- tetragonal PPt3Sr (space group P4/nmm): r2SCAN meta-GGA (remark: has imaginary modes; without LO-TO splitting) highest-frequency Γ mode without LO–TO splitting 429 cm⁻¹